Calculated properties

As measured, PdSb2 (Pa-3) has a superconducting temperature of 1.25 K. PdSb2 (space group Pa-3) was studied in r2SCAN, where its electron–phonon coupling constant λ equals 0.29, its proportion of the total e-ph coupling strength λ carried by the three lowest-lying branches equals 23 %, its critical temperature for superconductivity equals 0.00 K, its anisotropic superconducting transition temperature equals 0.00 K, its Sommerfeld constant γ including the electron-phonon factor (1 + λ) equals 2.7 mJ/(K² mol of formula units) and its D(E_F) including both spins equals 0.29 per eV per atom.
Within r2SCAN, Ga4In2La3 (space group C2/m) is found to have a density of states at the Fermi level of 0.43 per eV per atom.
Within r²SCAN+rVV10, As2Cl9Cs2Rb (space group P-3m1) is found to have an E_above_hull of 3 meV atom⁻¹, a cohesive energy per atom of 3.04 eV/atom and a density ρ of 3.36 g/cm³.
Au2SnTe3 (space group C2/m) was studied in r²SCAN+rVV10, where its principal EFG component V_zz at the Sn site equals -11.3 ×10²¹ V/m² and its quadrupole asymmetry parameter for tin equals 0.36.
Within r²SCAN with spin–orbit coupling, CoFeMnV (space group F-43m) is found to have a local orbital moment on V for spin quantisation along the a axis of -0.020 Bohr magnetons, a local orbital moment on Mn for spin quantisation along the a axis of 0.009 Bohr magnetons, a local orbital moment on Fe for spin quantisation along the a axis of 0.039 Bohr magnetons and a local orbital moment on Co for spin quantisation along the a axis of 0.057 Bohr magnetons.
triclinic neodymium orthoborate was studied in r2SCAN, where its stiffness matrix element C11 equals 242 GPa, its stiffness matrix element C12 equals 88.1 GPa, its stiffness matrix element C13 equals 67.1 GPa, its stiffness matrix element C22 equals 238 GPa, its stiffness matrix element C23 equals 48.3 GPa and its stiffness matrix element C33 equals 218 GPa.
LiNaNb2O4 (space group P-3m1) (temperature: 300 K) was studied in r2SCAN, where its κ_L,a equals 27 W/m-K, its κ_ph ∥ b equals 27 W/m-K and its lattice part of the thermal conductivity along c equals 5.0 W/m-K.
GaSe4Y5 (space group I4/m) was studied in r2SCAN, where its ρλ product along the least favorable axis equals 25.5 ×10⁻¹⁶ Ω m².